Crystal  Space group  Method  Remark  Result
CHf₂N₄  P3̄m1  DFT (r2SCAN)  -  unit-cell volume (7 atoms) 86.02 Å³
Mn₂S₄Ti  C2/m  DFT (r2SCAN)  doubtful  unit cell volume 254.2 Å³; number of formula units Z 2
Al₂GaInO₆  Cm  PW91  -  unit cell volume (20 atoms) 224.3 Å³
BaFeInO4  P21  r2SCAN+U  -  volume of the unit cell 562.4 Å³; number of atoms in the cell 42